Within B3LYP, rock-salt HfN [Fm-3m] is found to have a unit-cell volume of 94.96 Å³, a number of atoms in the cell of 8 and a volume per atom of 11.87 Å³.